Calculated properties

We ran PET-OMAD-S (machine-learned potential) on ordered Mo$_{0.5}$W$_{0.5}$C [P-3m1, No. 164] and found that its entropy at 298.15 K is 34.22 J/(mol K). We ran PET-OMat, harmonic, at constant volume, on a structure that the potential relaxed and DFT didn't on UAlSi [P6/mmm, No. 191] and found that its harmonic vibrational heat capacity at T = 298 K using a machine-learning force field (MLFF) is 67.5 J/(mol K).